First-principles data

tin silicide (Sn3Si7) in R3m (+0.75% biaxial strain in the (0001) plane) was studied in DFT-PBEsol, where its calculated band gap equals 0.00 eV.

beta-Mn2V2O7 in C2/m was studied in DFT-HSE06, where its magnetic moment equals 0.00 μB per atom.